Crystal & Symmetry & System & Theory & Remark & Result \\
\hline
monoclinic Cu2P7 & C2/m & S at the P position, site 8j at 0.12 0.34 0.17 & r2SCAN with HSE06 band edges & - & (+1/0) donor level above the valence band 0.29 eV; (+1/0) donor level below the conduction band 1.00 eV; (0/−1) acceptor level above the valence band 0.95 eV; (0/−1) acceptor level below the conduction band 0.34 eV \\
monoclinic trizinc diarsenate & P21/c & Li at the Zn position, site 4e at 0.02 0.14 0.61 & r2SCAN with HSE06 band edges & further charges may be stable & (0/−1) acceptor level above the valence band 1.02 eV; (0/−1) acceptor level below the conduction band 3.36 eV \\
trigonal DyAl3Cl12 & P3112 & Mg at the Al position, site 3b at 0.93 0.07 5/6 & r2SCAN+rVV10 with HSE06 band edges & further charges may be stable; 4f levels left out & (0/−1) acceptor level above the valence band 1.78 eV; (0/−1) acceptor level below the conduction band 3.92 eV \\
Ag2GaAlSe4 & I-4 & Ag on Ga's site & r2SCAN+rVV10 with HSE06 band edges & - & (−1/−2) double acceptor level above the valence band 1.21 eV; (−1/−2) double acceptor level below the conduction band 0.67 eV \\
orthorhombic barium magnesium tetrafluoride & Cmc21 & native Mg interstitial & r2SCAN with HSE06 band edges & further charges may be stable & (+2/+1) double donor level above the valence band 7.95 eV; (+2/+1) double donor level below the conduction band 1.37 eV \\
tetragonal calcium dicarbide & I4/mmm & C monovacancy & DD-RSH-CAM & - & (+1/0) donor level above the valence band 2.51 eV; (+1/0) donor level below the conduction band 1.42 eV \\
cubic Nb3Sb2Te5 & I-43m & Nb monovacancy & HSE06 & further charges may be stable & (−1/−2) double acceptor level above the valence band 0.79 eV; (−1/−2) double acceptor level below the conduction band 0.46 eV \\
rhombohedral Tm6UO12 & R-3 & Tm monovacancy & HSE06 & 4f levels left out & (−2/−3) triple acceptor level above the valence band 1.84 eV; (−2/−3) triple acceptor level below the conduction band 1.88 eV \\
trigonal Mg2Ga2SeS4 & P-3m1 & Se monovacancy & DD-RSH-CAM & further charges may be stable & (+2/+1) double donor level above the valence band 1.73 eV; (+2/+1) double donor level below the conduction band 0.14 eV; (+1/0) donor level above the valence band 1.83 eV; (+1/0) donor level below the conduction band 0.03 eV \\
larnite (calcium orthosilicate) & - & Li at the Ca position, site 4e at 0.3 0.66 0.57 & DD-RSH-CAM & further charges may be stable & (0/−1) acceptor level above the valence band 2.05 eV; (0/−1) acceptor level below the conduction band 6.51 eV \\
theta-aluminum(III) oxide & - & Al monovacancy adjacent to an O monovacancy & PBE0 & - & (+2/+1) double donor level above the valence band 0.46 eV; (+1/0) donor level above the valence band 1.22 eV; (0/−1) acceptor level above the valence band 1.97 eV; (−1/−2) double acceptor level above the valence band 5.69 eV; (−2/−3) triple acceptor level above the valence band 5.99 eV \\
orthorhombic-I hafnium(IV) oxide & Pbca & native O interstitial & HSE06 & further charges may be stable & (+2/0) transition level above the valence band 0.95 eV; (+2/0) transition level below the conduction band 5.02 eV; (0/−2) transition level above the valence band 2.55 eV; (0/−2) transition level below the conduction band 3.42 eV \\
tetragonal thorium oxide selenide & P4/nmm & Y at the Th position & DD-RSH-CAM & - & (0/−1) acceptor level above the valence band 0.01 eV; (0/−1) acceptor level below the conduction band 1.76 eV \\
β-Ga2O3 & C2/m & C on O's site next to Sn on Ga's site & HSE06 & C_O–Sn_Ga(+5) may not be converged & (+5/+1) transition level above the valence band 1.99 eV; (+5/+1) transition level below the conduction band 2.20 eV \\
antifluorite K2PtCl6 & Fm-3m & O on Cl's site & r2SCAN+rVV10 with HSE06 band edges & - & (0/−1) acceptor level above the valence band 2.84 eV; (0/−1) acceptor level below the conduction band 0.23 eV \\
thoreaulite (SnTa2O6) & - & O monovacancy, site 8f at 0.07 0.08 0.59 & r2SCAN with HSE06 band edges & further charges may be stable & (+2/+1) double donor level above the valence band 1.76 eV; (+2/+1) double donor level below the conduction band 1.28 eV; (+1/0) donor level above the valence band 1.85 eV; (+1/0) donor level below the conduction band 1.19 eV \\